Computed values

We ran SevenNet-l3i5 (machine-learned potential) on Pb2AsNbO6 (Pmm2) and found that its volume of the unit cell is 161.6 Å³, its number of atoms in the cell is 10 and its volume per atom is 16.16 Å³.
We ran r2SCAN meta-GGA on Ru2CoCu (R-3m) and found that its cell volume (hexagonal axes, Z = 3) is 151.0 Å³.
When Hf2CP (P63/mmc) is calculated with r2SCAN meta-GGA, the unit-cell volume (8 atoms) is 121.4 Å³.
We ran MACE-MPA-0 (machine-learned potential) on ZrAl (R-3m) and found that its unit cell volume (hexagonal axes) is 119.1 Å³ and its number of atoms in the cell is 6.